Compound & Symmetry & System & Method & Remark & Result & measured \\
\hline
CaSn2O5 & P-1 & at 600 K & DFT (r2SCAN) & - & lattice thermal conductivity within one 100 nm grain (a) 2.1 W/(m K); lattice thermal conductivity within one 100 nm grain (b) 1.7 W/(m K); lattice thermal conductivity within one 100 nm grain (c) 1.6 W/(m K) & - \\
Be$_2$(PO$_4$)(OH)·2H$_2$O & P2$_1$/c & - & r2SCAN+rVV10 & - & field gradient Vzz (P) 0.82 ×10²¹ V/m²; field gradient's asymmetry (P) 0.42 & - \\
Sr$_2$YInS$_5$ & Cmc2$_1$ & - & DFT (r2SCAN) & - & strongest Raman line 349 cm-1; strongest Raman line percent of area 20; strongest Raman line efficiency 400 ×10⁻⁹ per cm per sr; total Raman efficiency 2000 ×10⁻⁹ per cm per sr; mean electronic permittivity 5.48 & - \\
B3 ZnO & - & Al substitutional on Zn & hybrid DFT (HSE06) & further charges may be stable & transition level above valence band (+1/0) 2.37 eV; transition level below conduction band (+1/0) 0.03 eV & ZnO (P63mc): defect level below the conduction band 65 meV (for Al, donor, Zn site, tentative assignment, temperature-dependent Hall effect), defect level below the conduction band 52 meV (for Al, donor, Zn site) \\
Sc2Te3 & P21/m & - & PET-OMat-S (machine-learned potential) & - & lowest optical phonon at the zone centre (negative if imaginary) 53.66 cm⁻¹; mean lattice thermal conductivity at 300 K 2.300 W/(m K); mean lattice thermal conductivity at 300 K with a single isotope of each element 2.320 W/(m K) & - \\
Cd$_3$PI$_3$ & Cmc2$_1$ & - & DFT (r2SCAN) & - & bulk modulus 21 GPa & - \\
Mo$_2$TiZr$_2$N$_5$ & R3m & - & SCAN+rVV10 & - & density of states within about 0.2 eV of the Fermi level 0.492 states/eV per atom & - \\
LaScCu2Sn2 & P-3m1 & - & DFT (r2SCAN) & - & mean Bader basin volume (La) 24.8 Å³; mean Bader basin volume (Sc) 11.6 Å³; mean Bader basin volume (Cu) 18.0 Å³; mean Bader basin volume (Sn) 29.5 Å³ & - \\
IBr$_3$Cl$_2$ & C2/c & - & r2SCAN+rVV10 & - & energy above hull 59 meV/atom; cohesive energy 1.53 eV/atom; density 3.76 g/cm³; formation energy with spin-orbit coupling -0.110 eV/atom & - \\
LaAu$_4$Al$_4$ & P4$_2$/nmc & - & DFT (r2SCAN) & - & quadrupole coupling size (Al) 3.02 MHz; highest NQR line (Al) 0.902 MHz & - \\
Rb2H2S & I4/mmm & - & DFT-PBEsol & without LO-TO splitting & highest zone-center phonon 4001 cm-1 & - \\
AFI-type SiO$_2$ & - & - & r2SCAN shifted to the HSE06 gap & - & onset of direct absorption at 1 per μm 9.04 eV; calculated onset above band gap 1.63 eV; onset of direct absorption at 10 per μm 9.53 eV; direct absorption at 589 nm 0.00 per μm; efficiency of an ideal solar cell 0.5 μm thick by direct absorption 0.0 % & - \\
Na$_2$PbO$_3$ & C2/m & - & DFT (r2SCAN) & - & volume 13 Å³/atom & - \\
AuSn & Pnma & - & DFT (r2SCAN) & without LO-TO splitting & highest zone-center phonon 142 cm-1 & - \\
Nb$_5$In & P4/mmm & - & DFT (r2SCAN) & - & nearest neighbours (Nb–Nb) 2.82 Å; nearest neighbours (Nb–In) 2.96 Å & - \\
MnFe$_2$SnC & C2/m & - & r2SCAN with spin–orbit coupling & - & magnetic anisotropy constant 0.78 MJ/m³; magnetic anisotropy energy 0.10 meV per magnetic atom & - \\
Cs$_4$IrO$_5$ & I4 & - & hybrid DFT (HSE06) & - & calculated least direct gap 2.44 eV & - \\
NiIn & C2/m & - & DFT (r2SCAN) & - & volume 16 Å³/atom & - \\
CsGeO$_6$I & P312 & - & LAK & - & volume 17 Å³/atom & - \\
C$_9$H$_{10}$Cl$_2$CuN$_2$ & P$\bar{1}$ & - & r2SCAN+rVV10 & - & electron mass (at 19° from [01−1]) 41 m_e & - \\
La$_5$Au$_2$ & C2/c & - & DFT (r2SCAN) & - & states at the Fermi level 1.03 per eV per atom & - \\
SrLa$_2$WO$_7$ & P2$_1$/c & - & r2SCAN+rVV10 & - & density 7.11 g/cm³; energy above competing phases -25 meV/atom; cohesive energy 6.86 eV/atom & - \\
TaRhGe & Pnma & - & r2SCAN with spin–orbit coupling & The undoped crystal's own electrons and holes change the coefficient by 10 μV/K or more up to 10²¹ per cm³ at 300 K, up to 10²¹ at 600 K and up to 10²¹ at 900 K, and the second set's often at heavier doping and lower temperature too. Those values hang on the overlap, and on giving electrons and holes the same relaxation time. HSE06 gives these bands no gap & undoped Seebeck coefficient (300 K) 19 μV/K; undoped Seebeck coefficient (600 K) 11 μV/K; undoped Seebeck coefficient (900 K) 4 μV/K & - \\
ScMgInGa & Pmmm & - & DFT (r2SCAN) & - & field gradient Vzz (Sc) -0.54 ×10²¹ V/m²; field gradient's asymmetry (Sc) 0.37; quadrupole coupling size (Sc) 2.85 MHz; highest NQR line (Sc) 0.602 MHz; field gradient Vzz (Mg) 0.65 ×10²¹ V/m²; field gradient's asymmetry (Mg) 0.58 & - \\